DFT results

[hybrid DFT (HSE06)] orthorhombic C2Ge2Nb3Sn [Pmm2, no. 25]: unit cell volume (Z = 1) = 148.8 Å³
[MACE-MPA-0 (machine-learned potential)] tetragonal CoNiPtRu [P4mm, no. 99]: unit cell volume (Z = 1) = 51.70 Å³, volume per atom = 12.93 Å³
[rSCAN] hexagonal GeNb [P63/mmc, no. 194]: unit cell volume (Z = 2) = 71.82 Å³
[DFT (r2SCAN)] LaScOSe2 [P4/nmm]: cell volume = 223.9 Å³, number of atoms in the cell = 10, volume per atom = 22.39 Å³
[DFT (PBE)] FeTeI7 [R3m]: unit-cell volume (hexagonal axes) = 1425 Å³, number of formula units Z = 3, volume per atom = 52.77 Å³
[DFT (r2SCAN)] orthorhombic AlCu3Ti2 [Cmmm, no. 65]: volume of the conventional unit cell = 166.6 Å³, number of formula units Z = 2
[r2SCAN+rVV10] trigonal PdRb4 [P-3m1, no. 164]: unit cell volume = 1132 Å³, number of atoms in the cell = 15
[DFT (r2SCAN)] orthorhombic LaS3Sc [Pnma, no. 62]: volume of the unit cell (Z = 4) = 457.6 Å³
[PET-MAD-S 1.6 (machine-learned potential)] tetragonal Br2ClRb [P4/mmm, no. 123]: cell volume (4 atoms) = 172.8 Å³
[hybrid DFT (HSE06)] orthorhombic AlLa2Ni2 [Immm, no. 71]: volume of the conventional unit cell = 209.3 Å³, number of atoms in the cell = 10
[r2SCANh] tetragonal Cd2GaLiS4 [I-4, no. 82]: unit cell volume = 357.6 Å³, number of formula units Z = 2, volume per atom = 22.35 Å³
[DFT (r2SCAN)] tetragonal Cu2Pd3 [I4/mmm, no. 139]: conventional cell volume = 135.9 Å³, number of atoms in the cell = 10
[hybrid DFT (HSE06)] tetragonal AlPd2V [P4/mmm, no. 123]: unit cell volume = 55.92 Å³, number of formula units Z = 1, volume per atom = 13.98 Å³
[r2SCAN+rVV10] tetragonal In2PbTl [P4/mmm, no. 123]: unit cell volume = 111.5 Å³, number of formula units Z = 1, volume per atom = 27.88 Å³
[DFT (PBEsol)] tetragonal BiGeSbSe4 [I-4m2, no. 119]: cell volume (Z = 2) = 368.2 Å³
[DFT (LDA)] trigonal Ag2CaS2 [P-3m1, no. 164]: volume of the unit cell = 95.70 Å³, number of atoms in the cell = 5
[DFT (PBEsol)] monoclinic MnNi5 [P2/m, no. 10]: cell volume (Z = 1) = 63.85 Å³
[DFT (r2SCAN)] rhombohedral B2O6ScY [R-3, no. 148]: unit-cell volume (hexagonal axes, Z = 3) = 327.0 Å³
[DFT (PBEsol)] Al2TeS [P4/mmm]: unit cell volume = 83.83 Å³, number of formula units Z = 1
[DFT (PBEsol)] B33 ZrNi [Cmcm]: cell volume V (8 atoms) = 129.2 Å³, volume per atom = 16.16 Å³
[r2SCAN+U] tetragonal CsFeO2 [I-42d, no. 122]: unit cell volume (16 atoms) = 296.6 Å³, volume per atom = 18.54 Å³
[DFT (PBEsol)] tetragonal Ge2W3Zr [I4mm, no. 107]: cell volume (Z = 2) = 201.9 Å³, volume per atom = 16.82 Å³
[DFT (r2SCAN)] MgGeAs2 [I-42d]: cell volume V (16 atoms) = 394.6 Å³
[DFT (r2SCAN)] tetragonal AgCa2La [P4mm, no. 99]: unit-cell volume = 136.9 Å³, number of formula units Z = 1
[DFT (r2SCAN)] TlHgIrF6 [P-31c]: volume of the unit cell (Z = 2) = 333.2 Å³, volume per atom = 18.51 Å³
[hybrid DFT (HSE06)] MnCd7SeTe7 [Pmm2]: unit cell volume = 546.1 Å³, number of atoms in the cell = 16
[PET-OMat-S (machine-learned potential)] hexagonal Co2MoPt3 [P-6m2, no. 187]: conventional cell volume (Z = 1) = 85.35 Å³
[DFT (LDA)] B11 TiAu [P4/nmm]: volume of the conventional unit cell = 64.44 Å³, number of formula units Z = 2, volume per atom = 16.11 Å³
[DFT (PBE)] Tm2La5Ni2Cd [P4/mbm]: unit-cell volume = 584.8 Å³, number of formula units Z = 2
[MACE-MPA-0 (machine-learned potential)] orthorhombic MnNbTa [Ima2, no. 46]: unit cell volume (Z = 4) = 194.2 Å³
[DFT (PBE)] RbZr2N3 [I4/mmm]: unit cell volume = 194.8 Å³, number of atoms in the cell = 12
[hybrid DFT (HSE06)] SrPt3Sn2 [P6/mmm]: unit cell volume (6 atoms) = 127.2 Å³, volume per atom = 21.20 Å³